Computed values

According to r2SCAN+rVV10 with HSE06 band edges, the As vacancy in Ca3AsCl3 [Pm-3m] (remark: further charges may be stable) has a FWHM at 300 K of the luminescence from electron capture by a centre of charge +2 of 0.38 eV.